{"compound": "TiP4O12", "space_group": "Pbcn", "method": "r2SCAN meta-GGA", "formation energy from the elements [eV per atom]": -2.44}
{"compound": "sarcopside-type Ni3(PO4)2", "space_group": "P21/c", "method": "r2SCAN+U and HSE06", "largest ωLO among the polar modes [1/cm]": 1163}
{"compound": "Cs3IO5", "space_group": "Cmcm", "system": "O vacancy, site 8g at 0.19 0.75 0.25, in equilibrium with the phases into which the crystal would decompose", "method": "r2SCAN with HSE06 band edges", "remark": "further charges may be stable", "defect formation energy at the valence band maximum (q = +2) [eV]": -1.59, "defect formation energy at the valence band maximum (q = +1) [eV]": -1.14, "defect formation energy at the valence band maximum (q = 0) [eV]": 0.40}
{"compound": "Hf4CN3", "space_group": "P4/mmm", "method": "r2SCAN meta-GGA", "average volume per atom [Å3/atom]": 11.8}
{"compound": "LaB3O6", "space_group": "R-3c", "system": "(01-18) surface", "method": "r2SCAN+rVV10", "remark": "perhaps lowered by a distortion", "surface energy σ [J/m2]": 0.48}
{"compound": "TiNbRu3Ga", "space_group": "Amm2", "system": "+1.5% uniaxial strain along [001]", "method": "vdW-DF2", "density of states within about 0.2 eV of the Fermi energy [states/eV per atom]": 0.238, "energy relative to the unstrained structure [meV atom⁻¹]": 1.946, "σ_uniaxial (tensile > 0) [GPa]": 2.922}
{"compound": "PtIBr3", "space_group": "Cc", "method": "r2SCAN+rVV10", "average volume per atom [Å3/atom]": 29.7}
{"compound": "La2MgAu4Sn3", "space_group": "P-4m2", "method": "r2SCAN meta-GGA", "mean Bader charge on lanthanum atoms [e]": 1.59, "mean Bader charge on magnesium atoms [e]": 1.54, "mean Bader charge on gold atoms [e]": -1.31, "mean Bader charge on tin atoms [e]": 0.17}
{"compound": "Sr2FeRhO6", "space_group": "R-3", "method": "r2SCAN+U", "Vzz at the Rh nucleus [×10²¹ V/m²]": 0.27, "Rh-site field-gradient asymmetry parameter": 0.00, "Vzz at the O nucleus [×10²¹ V/m²]": 9.51, "O-site field-gradient asymmetry parameter": 0.05, "abs(CQ) for O [MHz]": 5.89, "maximum oxygen nuclear quadrupole resonance (NQR) frequency [MHz]": 1.77}
{"compound": "amorphous Si54B35Zr11 oxynitride with 11% N", "method": "r2SCAN+rVV10", "remark": "a learned potential made the glass", "density [g/cm³]": 2.564, "Young's modulus E [GPa]": 65.125, "average cation CN": 3.784, "avg. bond length [Å]": 1.633, "ΔE_form [eV per atom]": -2.653}
{"compound": "Li2SrCeF8", "space_group": "I-4", "method": "r2SCAN meta-GGA", "average Bader volume per Li atom [Å^3]": 3.2, "average Bader volume per Sr atom [Å^3]": 15.8, "average Bader volume per Ce atom [Å^3]": 14.4, "average Bader volume per F atom [Å^3]": 15.1}
{"compound": "MoCr2Ge", "space_group": "Ama2", "method": "SevenNet-0 (machine-learned potential)", "average volume per atom [Å3/atom]": 13.2}